First-principles data

compound  symmetry  functional  conventional cell volume (Z = 2) [Å³]
tetragonal GdSnS  P4/nmm, #129  MACE-MPA-0 (machine-learned potential)  178.4